Computed values

At the DFT (r2SCAN) level, tetragonal AlCaSc (space group I4/mmm) (remark: the magnetic order is undecided) shows a magnetic moment per formula unit of 0.00 μB.